Calculated properties

| compound | symmetry | theory | remark | result |
|---|---|---|---|---|
| ZrNi₂Si | P6₃/mmc, hexagonal | PBEsol | - | unit cell volume (Z = 2) 108.3 Å³ |
| C15 HfZn₂ | - | vdW-DF2 | - | volume of the unit cell (Z = 8) 424.8 Å³ |
| NaPt₆Zn₄In | Cmmm, orthorhombic | r²SCAN | - | cell volume V (24 atoms) 361.7 Å³ |
| CaRh2C2 | Fddd | r²SCAN+SOC | - | unit cell volume 544.1 Å³; number of formula units Z 8; volume per atom 13.60 Å³ |
| tantalum diantimonide | C2/m, monoclinic | WC | - | cell volume V (Z = 4) 270.9 Å³ |
| AgPtCuAl₅ | P4mm, tetragonal | EAM (force field) | doubtful: it relaxed to a cell whose proportions differ from the given one's by over 8% | unit cell volume (8 atoms) 125.3 Å³; volume per atom 15.67 Å³ |
| La2RuN3 | Immm | PBEsol | - | cell volume V 179.2 Å³; number of atoms in the cell 12 |
| La3VO6 | Cmc21 | HSE06 | - | volume of the unit cell (Z = 4) 636.4 Å³ |
| InSnCu₄ | F4̄3m, cubic | HISS | - | volume of the conventional unit cell (Z = 4) 366.3 Å³; volume per atom 15.26 Å³ |
| ScLaRu₂O₆ | C2/m, monoclinic | PBEsol | - | cell volume (Z = 2) 232.3 Å³ |
| GdMnNi₂Sb₂ | I4̄2d, tetragonal | r²SCAN | - | unit cell volume (24 atoms) 472.8 Å³ |
| CaCo₂Ge₂ | I4/mmm, tetragonal | PBE | - | cell volume (Z = 2) 163.6 Å³ |
| TiCo₂Ni | P4/mmm, tetragonal | PBEsol | - | unit cell volume 44.58 Å³; number of atoms in the cell 4 |
| GaAl₃PAs₃ | Cm, monoclinic | PBEsol | - | volume of the conventional unit cell (16 atoms) 354.7 Å³ |
| Sr2CdAu | Amm2 | r²SCAN+SOC | - | volume of the unit cell (Z = 2) 256.3 Å³ |
| WCu₅ | R3̄c, rhombohedral | MACE-MPA-0 (machine-learned potential) | - | volume of the conventional unit cell (hexagonal axes) 454.1 Å³; number of atoms in the cell 36; volume per atom 12.61 Å³ |
| K₂SnSeTe | P2₁/m, monoclinic | HSE06 | - | conventional cell volume 398.9 Å³; number of formula units Z 2; volume per atom 39.89 Å³ |
| WMoTe₄ | Pmc2₁, orthorhombic | vdW-DF-cx | - | cell volume 595.9 Å³; number of formula units Z 4 |
| Ba2UO5 | C2/c | r²SCAN | - | unit cell volume (Z = 4) 585.0 Å³ |
| Ca3Bi2Se6 | R-3m | r²SCAN+rVV10 | - | unit cell volume (hexagonal axes, 33 atoms) 903.4 Å³ |
| CePt₂B | P6₂22, hexagonal | r²SCAN | - | cell volume 207.5 Å³; number of atoms in the cell 12 |
| Zn₃VO₅ | Pmn2₁, orthorhombic | r²SCAN+U | - | conventional cell volume 942.5 Å³; number of atoms in the cell 72 |
| CaHgZnSi₂ | I4̄m2, tetragonal | PBEsol | - | unit-cell volume (Z = 2) 194.1 Å³ |
| BiTe₂ | C2/m, monoclinic | PET-OMAD-S+D3(BJ) (machine-learned potential) | - | conventional cell volume (Z = 8) 729.8 Å³; volume per atom 30.41 Å³ |